Calculated properties

r2SCAN meta-GGA gives tetragonal As2 Cd1 Sn1 [P$\bar{4}$m2] a cell volume V of 113.5 Å³, a number of atoms in the cell of 4 and a volume per atom of 28.36 Å³. r2SCAN meta-GGA gives Zr3NbAl2 [P-3m1] a conventional cell volume (6 atoms) of 118.0 Å³. GGA-PBE predicts that tetragonal F1 La3 Si2 [P$\bar{4}$m2] has a volume of the conventional unit cell (6 atoms) of 166.0 Å³. PET-OMAD-S (machine-learned potential) gives ZrTiTa2N4 [Pmm2] a unit cell volume of 83.82 Å³, a number of atoms in the cell of 8 and a volume per atom of 10.48 Å³. HSE06 hybrid DFT predicts that rhombohedral Cs4 S1 Te1 [R$\bar{3}$m] has a unit cell volume (hexagonal axes) of 944.6 Å³ and a number of formula units Z of 3. GGA-PBEsol gives thortveitite-type Mg$_2$As$_2$O$_7$ [C2/m] a volume of the unit cell of 261.4 Å³ and a number of formula units Z of 2. r2SCAN+rVV10 gives monoclinic Bi2 O2 Sr2 Te3 [C2/m] a cell volume V of 502.0 Å³ and a number of atoms in the cell of 18. PET-OMat-S (machine-learned potential) predicts that orthorhombic Ge2 Pb1 Se1 Te2 [Immm] has a conventional cell volume of 338.5 Å³, a number of atoms in the cell of 12 and a volume per atom of 28.21 Å³. DFT-LDA predicts that trigonal F9 Ga1 Sc2 [P$\bar{3}$m1] has a unit cell volume of 176.5 Å³, a number of atoms in the cell of 12 and a volume per atom of 14.71 Å³. r2SCAN+rVV10 predicts that monoclinic ordered Sr$_{0.75}$Ca$_{0.25}$Bi$_3$ [Pm] has a conventional cell volume (16 atoms) of 544.8 Å³. GGA-PBEsol gives tetragonal S5 Ta1 V1 [I4mm] a volume of the unit cell of 432.3 Å³ and a number of formula units Z of 2. r2SCAN meta-GGA gives Cd3SSe2 [Cmc21] a volume of the unit cell (Z = 4) of 665.4 Å³ and a volume per atom of 27.73 Å³. PET-MAD-S 1.6 (machine-learned potential) gives Ag3VS3Te [R3m] a cell volume V (hexagonal axes) of 675.5 Å³ and a number of formula units Z of 3. r2SCAN meta-GGA gives Al6BP7 [R3m] a volume of the conventional unit cell (hexagonal axes) of 810.4 Å³ and a number of atoms in the cell of 42. r2SCAN+rVV10 gives hexagonal Cs1 N3 O2 Sc4 [P6$_3$/mmc] a unit cell volume (20 atoms) of 261.0 Å³ and a volume per atom of 13.05 Å³. DFT-LDA gives trigonal Ag1 As1 Cl1 In1 [P3m1] a unit-cell volume (Z = 1) of 106.0 Å³. r2SCAN+D3(BJ) gives CrVO4-type GaPO4 [Cmcm] a unit-cell volume (Z = 4) of 244.3 Å³. MACE-MPA-0 (machine-learned potential) predicts that cubic Ga3 K1 [Fm$\bar{3}$m] has a unit cell volume (Z = 4) of 370.4 Å³ and a volume per atom of 23.15 Å³. GGA-PBEsol predicts that tetragonal Au3 In1 [I4/mmm] has a cell volume V (8 atoms) of 144.2 Å³. r2SCAN meta-GGA predicts that tetragonal Co1 Mn3 N4 [I$\bar{4}$2m] has a conventional cell volume (16 atoms) of 174.2 Å³. GGA-PBEsol gives GaScN2 [R3m] a conventional cell volume (hexagonal axes) of 153.6 Å³ and a number of formula units Z of 3. r2SCAN meta-GGA gives triclinic Al2 Au3 Cu4 [P$\bar{1}$] a cell volume (9 atoms) of 127.1 Å³. GGA-PBEsol predicts that cubic Au1 In1 Ni2 [Fm$\bar{3}$m] has a volume of the conventional unit cell (16 atoms) of 226.1 Å³. GGA-PBE predicts that In1 Sb1 has a cell volume V of 292.2 Å³, a number of formula units Z of 4 and a volume per atom of 36.52 Å³. r2SCAN+D3(BJ) predicts that trigonal Ga8 Se5 Te3 [P3m1] has a conventional cell volume of 426.3 Å³ and a number of formula units Z of 1. r2SCAN meta-GGA predicts that tetragonal Bi1 O2 Y2 [I4/mmm] has a unit-cell volume of 201.9 Å³ and a number of atoms in the cell of 10. r2SCAN meta-GGA gives tetragonal Cu1 Li1 O2 Sr1 [P$\bar{4}$m2] a cell volume (Z = 4) of 283.9 Å³ and a volume per atom of 14.20 Å³. r2SCAN meta-GGA predicts that Be2ZrF8 [I-4m2] has a volume of the unit cell (Z = 2) of 246.6 Å³ and a volume per atom of 11.21 Å³. PET-OMat-S (machine-learned potential) gives Ba2Fe2OS2F2 [I4/mmm] a volume of the unit cell (Z = 2) of 342.2 Å³. r2SCAN+U gives monoclinic B2 Cu2 O6 Zn1 [P2$_1$/c] a unit cell volume of 441.3 Å³, a number of formula units Z of 4 and a volume per atom of 10.03 Å³. r2SCAN+SOC predicts that Sc2ZnIn [Fm-3m] has a conventional cell volume (16 atoms) of 327.5 Å³. r2SCAN meta-GGA predicts that tetragonal Cd1 H2 Ho2 [I4/mmm] has a unit-cell volume (10 atoms) of 167.7 Å³.